First-principles data

Fm-3m NaCl(100) on P-4m2 InGaAs2(001) [zincblende (100)]
functional: r2SCAN+rVV10
work of separation (WoS): 0.22 J/m²
shortest film–substrate distance: 2.61 Å
interfacial dipole shift: -0.70 eV

cubic ZnS(100) with a cubic NaCl(100) overlayer, coincidence cell 2
functional: r2SCAN+rVV10
work of separation (WoS): 0.508 J/m²
shortest film–substrate distance: 2.66 Å
interfacial dipole shift: -1.26 eV